Formula, Space group, Method, Result
"InP/In0.0625Ga0.9375As0.4375Sb0.5625 heterostructure, (001) orientation, at the in-plane lattice constant of InP", -, HSE06+SOC, electron barrier from the first layer into the second 0.139 eV; hole barrier from the first layer into the second -0.880 eV; calculated first layer's gap 1.384 eV; calculated second layer's gap 0.643 eV
orthorhombic Ca2LaZn2, Cmcm, r2SCAN, "electrons per atom (filled shells, La 5d) 3.0; band centre from the Fermi level (filled shells, La 5d) -1.39 eV; electrons per atom (filled shells, La 4f) 0.2; band centre from the Fermi level (filled shells, La 4f) -0.80 eV; electrons per atom (filled shells, Zn 3d) 10; band centre from the Fermi level (filled shells, Zn 3d) -7.20 eV"
Sr8AsN4, F-43m, r2SCAN+rVV10, mean Bader basin volume (Sr) 23.5 Å³; mean Bader basin volume (As) 59.2 Å³; mean Bader basin volume (N) 24.7 Å³
orthorhombic manganese uranate, Imma, r2SCAN+U, vibrational free energy (50 K) 57 meV/atom; vibrational free energy (100 K) 55 meV/atom; vibrational free energy (200 K) 44 meV/atom; vibrational free energy (298 K) 25 meV/atom; vibrational free energy (600 K) -73 meV/atom; vibrational free energy (1000 K) -258 meV/atom
monoclinic MgO6Pb2Te, C2/m, r2SCAN+U, magnetic moment 0.00 μB/atom
triclinic Al2MgSe2Te2, P1, r2SCAN+rVV10, highest phonon frequency 380 cm-1; highest longitudinal phonon frequency at gamma 379 cm-1; mean phonon frequency 188 cm-1; Debye temperature of the mean phonon frequency 360 K; widest phonon gap 59 cm-1; zero point energy 34.9 meV/atom
CaLa3Ni14, R3m, r2SCAN, states at the Fermi level per eV per atom of its element (Ca 3d) 0.16; states at the Fermi level per eV per atom of its element (La 5d) 0.32; states at the Fermi level per eV per atom of its element (La 4f) 0.045; states at the Fermi level per eV per atom of its element (Ni 3d) 0.70
cubic IrSc2Zn, Fm-3m, r2SCAN, nearest neighbours (Sc–Ir) 2.82 Å; nearest neighbours (Sc–Zn) 2.82 Å